| crystal | symmetry | theory | cell volume V [Å³] | number of formula units Z | volume per atom [Å³] |
|---|---|---|---|---|---|
| tetragonal FeNi₉Ti₂ | P4/mmm | r2SCAN | 134.6 | 1 | 11.22 |